Calculated properties

formula  symmetry  case  measured  functional  remark  result
ordered In0.75Ga0.25Se  P-1, no. 2  Cd-on-In substitution (site 3 of 3), 1/12 substitution  -  SCAN+rVV10  doubtful: the moment doesn't fit the electron count, so bands are partly filled on this k-mesh  net spin magnetization integrated over the cell 0.556 Bohr magnetons; maximum local spin moment 0.037 Bohr magnetons
Al3Ga2O8  C2/m, no. 12  -  -  r2SCAN  -  DOS-weighted average phonon frequency ω_av 432 cm⁻¹; first-moment Debye temperature 828 K; largest phonon DOS gap 11 cm⁻¹; phonon zero-point energy E_ZP 80.3 meV/atom; specific heat at constant volume at 298 K 0.647 J g⁻¹ K⁻¹
Ga2ZnCo2  P4/mbm, no. 127  -  -  r2SCAN  -  T_C 311 K; T_MF 419 K; θ_CW 419 K; energy span of the magnon dispersion 469 meV
orthorhombic silicon monophosphide  -  -  -  r²SCAN+rVV10 and r²SCAN  -  maximum thickness-shear electromechanical coupling coefficient k² 0.0 %; maximum effective transverse piezoelectric stress constant of a clamped thin film 0.02 C/m2; highest piezoelectric harvester figure of merit 0 GPa
CeNaRbF6  P-31c, no. 163  -  -  r2SCAN  -  unsigned quadrupole coupling constant (QCC) of Na 0.703 MHz; highest pure quadrupole resonance frequency of sodium 0.352 MHz; main component V_zz of the EFG tensor at Ce 10.2 ×10²¹ V/m²; asymmetry parameter η of the Ce EFG tensor 0.00; main component V_zz of the EFG tensor at F 2.22 ×10²¹ V/m²; asymmetry parameter η of the F EFG tensor 0.18
tin(IV) fluoride (001)/t-HfO2(001)  -  -  -  r²SCAN+rVV10  -  work of separation 1.17 J/m²; minimum interfacial distance 2.02 angstrom; interface dipole 1.82 eV
cubic scandium mononitride  -  -  formation enthalpy -75 kcal/mol (298 K)  HSEsol  -  formation energy -2.21 eV per atom
LiAlI4  I-4  -  -  rVV10  doubtful: it includes the strain energy of another functional's geometry  formation energy -1.21 eV per atom
AgLa4C  C2/c, no. 15  -  -  r2SCAN  -  magnetisation μ_0M 0.082 T; P(E_F) 9 %
B20 manganese silicide  P2_13, no. 198  under biaxial strain of +2.25% in the (001) plane  unstrained MnSi (B20, P213): ordered moment 0.4 μB (for Mn, approximate, helical ordered state)  r2SCAN  -  DOS within ~0.2 eV of E_F 0.295 states/eV per atom; electron spin polarization in an energy window around E_F -49.30 %; maximum local spin moment 2.311 Bohr magnetons; energy difference ΔE with respect to the unstrained lattice 13.79 meV/atom; mean in-plane stress σ_∥ (positive = tensile) 7.968 GPa
SiGe  -  Br migration by the interstitial mechanism, ordered zinc-blende, charge +1  -  RPA+ on r²SCAN's orbitals  At the highest saddle the closed shell isn't the lowest electronic state; r2SCAN's gap at that k-point is only 0.34 eV in one structure, and the RPA is unsure at small gaps; not checked against measurements  3D migration barrier 1.81 eV
HgLi4  I4/m, no. 87  -  -  r2SCAN  -  density of states at the Fermi level with spin-orbit coupling 0.37 per eV per atom